DFT results

| crystal | symmetry | theory | result |
|---|---|---|---|
| SnAuBa | P6₃/mmc | PBEsol | cell volume V 184.9 Å³; number of formula units Z 2 |
| L21 AlCo₂Mn | - | r2SCAN | unit-cell volume 181.4 Å³; number of formula units Z 4 |
| GaBa₃Ge₃ | Imm2 | r2SCAN | conventional cell volume 430.6 Å³; number of formula units Z 2 |
| B1 sodium chloride | - | PBE | unit cell volume 184.5 Å³; number of formula units Z 4 |
| Hf2PtH2 | I4/mmm | HSE06 | unit cell volume 126.2 Å³; number of formula units Z 2; volume per atom 12.62 Å³ |
| IrCeSiH | P4/nmm | r2SCAN | cell volume 127.7 Å³; number of formula units Z 2 |
| Ti₄La₃O₁₂ | Amm2 | r2SCAN+U | cell volume V 472.7 Å³; number of formula units Z 2 |
| Al₆P₃SbAs₂ | Cm | PBEsol | volume of the conventional unit cell 540.5 Å³; number of atoms in the cell 24; volume per atom 22.52 Å³ |
| Bi2Ir2O7 | Fd-3m | r2SCAN | volume of the unit cell 1104 Å³; number of atoms in the cell 88 |
| SnTe (tin telluride) | R3̄m | LDA | unit cell volume (hexagonal axes) 371.2 Å³; number of formula units Z 6; volume per atom 30.93 Å³ |
| Y2AlGaO6 | R3 | PBEsol | volume of the unit cell (hexagonal axes) 349.0 Å³; number of formula units Z 3 |
| Zn₂NaCsP₂ | P4mm | r2SCAN | unit cell volume 146.7 Å³; number of atoms in the cell 6 |